According to PBEsol+DMFT, NiVO4 (C2/m) has an electronic heat capacity coefficient γ of 16.680 mJ/(mol K²).
At the PBEsol+DMFT level, Sc4RhAu2Ga (R-3m) shows an electronic heat capacity coefficient γ of 12.104 mJ/(mol K²).
According to r2SCAN, ScCr2Pd9 (P4/mmm) has an energy above hull of 3 meV/atom, a cohesive energy of 4.39 eV/atom, a states at Fermi level of 0.94 per eV per atom, an unenhanced Sommerfeld coefficient of 26.6 mJ/(mol K²) and a density of 10.15 g/cm³.
According to r2SCAN, Mg2ZnN2 (I4/mmm) has a vibrational entropy (50 K) of 4.0 J/(mol K), a vibrational entropy (100 K) of 19.5 J/(mol K), a vibrational entropy (200 K) of 58.5 J/(mol K), a vibrational entropy (298 K) of 93.5 J/(mol K), a vibrational entropy (600 K) of 169.0 J/(mol K) and a vibrational entropy (1000 K) of 229.5 J/(mol K).
At the r2SCAN level, La5AgIn4 (P4/mmm) shows an energy above hull of 20 meV/atom, a cohesive energy of 3.78 eV/atom, a states at Fermi level of 0.60 per eV per atom, an unenhanced Sommerfeld coefficient of 14.1 mJ/(mol K²) and a density of 6.92 g/cm³.
At the r2SCAN level, FeRhPtZn (F-43m) shows an energy above hull of 17 meV/atom, a cohesive energy of 4.75 eV/atom, a states at Fermi level of 0.83 per eV per atom, an unenhanced Sommerfeld coefficient of 7.80 mJ/(mol K²), a density of 12.71 g/cm³ and a formation energy with spin-orbit coupling of -0.421 eV/atom.
According to PBEsol+DMFT, RhGa2Al6 (P-62m) has an electronic heat capacity coefficient γ of 5.031 mJ/(mol K²).
According to r2SCAN, CoNi2PdAl4 (R-3m) has an energy above hull of 45 meV/atom, a cohesive energy of 4.72 eV/atom, a states at Fermi level of 0.40 per eV per atom, an unenhanced Sommerfeld coefficient of 7.52 mJ/(mol K²) and a density of 6.54 g/cm³.